* cubic TlNbF₆ (Fm-3m, no. 225): DFT-r2SCAN modulus of elasticity in shear 3.8 GPa, modulus of elasticity 10.5 GPa, Poisson ratio 0.38, density ρ 3.26 g/cc, hydrostatic bulk modulus 14.9 GPa, universal anisotropy index A^U 27
* monoclinic SrTi₃(BO₃)₄ (C2, no. 5): DFT-HSE06 computed energy band gap 1.58 eV
* orthorhombic MnRh₂ (Pnma, no. 62): DFT-r2SCAN Fermi-level density of states 0.98 per eV per atom
* a-Si₃₅Mg₈.₈O₁₁.₂N₄₅: r2SCAN+rVV10 (remark: a learned potential made the glass) specific heat capacity in the harmonic approximation at 100 K 0.192 kJ/(kg K), specific heat capacity in the harmonic approximation at 150 K 0.350 kJ/(kg K), specific heat capacity in the harmonic approximation at 200 K 0.495 kJ/(kg K), specific heat capacity in the harmonic approximation at 250 K 0.620 kJ/(kg K), specific heat capacity in the harmonic approximation at 300 K 0.724 kJ/(kg K), specific heat capacity in the harmonic approximation at 400 K 0.877 kJ/(kg K)
* cubic CaCu₃Pt₄O₁₂ (Im-3, no. 204): DFT-HSE06 computed energy band gap 2.01 eV
* robinsonite (Pb₄Sb₆S₁₃): r2SCAN+rVV10 average net Bader charge per Pb atom 1.10 e, average net Bader charge per Sb atom 1.25 e, average net Bader charge per S atom -0.91 e
* monoclinic BiTeS (C2/m, no. 12): r2SCAN+rVV10 ε″ (interband, 0.5 eV) 0.09, ε″ (interband, 0.75 eV) 23, ε″ (interband, 1 eV) 18, ε″ (interband, 1.25 eV) 9.5, ε″ (interband, 1.5 eV) 8.3, ε″ (interband, 2 eV) 7.5
* monoclinic Hg₂ZnSeTe₂ (Cm, no. 8), (010)-oriented surface, 8.8 Å film: HSE03 computed energy band gap 1.49 eV
* tetragonal BaHgGe₂O₆ (P4₂/n, no. 86): DFT-r2SCAN average volume per atom 17.3 Å^3/atom
* rhombohedral MgNiTi₂O₆ (R3, no. 146): r2SCAN+U modulus of elasticity in shear 93.9 GPa, modulus of elasticity 242 GPa, Poisson ratio 0.29, density ρ 4.48 g/cc, hydrostatic bulk modulus 188 GPa, universal anisotropy index A^U 0.13
* rhombohedral SrNbO₃ (R-3c, no. 167), (11-20)-oriented surface, 8.5 Å film: DFT-r2SCAN density of states within about 0.2 eV of the Fermi energy 0.385 states/eV per atom
* BaAg2Te2 (I4/mmm): r2SCAN+rVV10 ab-plane hole mass 1.2 m0, mh* (∥ c) 0.43 m0
* cubic NbNiSn (F-43m, no. 216), at 1.5 GPa: DFT-PBEsol density of states within about 0.2 eV of the Fermi energy 1.225 states/eV per atom, mean Fermi velocity ⟨vF⟩ 2.315 10⁵ m/s
* MoSeF7 (P-1): r2SCAN+U+rVV10 E_f -2.22 eV atom⁻¹
* tetragonal CdIn₂SiN₄ (I-42m, no. 121), at 10 GPa: DFT-HSE06 lowest zone-centre optic mode frequency (negative when imaginary) 125.8 1/cm
* monoclinic MgGa₂O₄ (Cm, no. 8): DFT-r2SCAN E above hull 12 meV/atom, cohesive energy per atom 5.06 eV atom⁻¹, density ρ 5.32 g/cc; vs lab value: MgGa2O4 (inverse spinel, Fd-3m): density = 5.33 g/cm³
* tetragonal RuRh₃Pt₄ (P4/mmm, no. 123): WC density of states within about 0.2 eV of the Fermi energy 1.289 states/eV per atom
* rhombohedral Mg₄CuAg₂ (R-3m, no. 166): DFT-r2SCAN reflectivity (450 nm) 77 %, reflectivity (550 nm) 63 %, reflectivity (633 nm) 72 %, reflectivity (650 nm) 74 %
* orthorhombic MgSb₂Se₂S₂ (Pnma, no. 62): r2SCAN with the gap of HSE06, with independent particles largest principal refractive index at 1310 nm 3.38
* IrZnIn2 (P63/mmc): DFT-r2SCAN Fermi-level density of states g(EF) in the presence of SOC 0.22 per eV per atom
* monoclinic LiUNbO₆ (P2₁/c, no. 14): DFT-r2SCAN bulk modulus 105 GPa
* orthorhombic Cs₂Li₂VTe₄ (C222, no. 21): r2SCAN+rVV10 abs(m_spin) on V (SOC) 1.26 μ_B, total spin magnetic moment with spin-orbit coupling 1.02 μB per formula unit
* monoclinic Ba₄SiI₃ (P2/c, no. 13): r2SCAN+rVV10 E_f -1.41 eV atom⁻¹
* monoclinic Sr₂Se₃ (C2/c, no. 15): r2SCAN+rVV10 bulk modulus 42 GPa